DFT results

monoclinic Na2Cr2SiS6 (C2/m, monoclinic) / r²SCAN / energy above hull 17 meV/atom / cohesive energy 3.98 eV/atom / density 2.96 g/cm³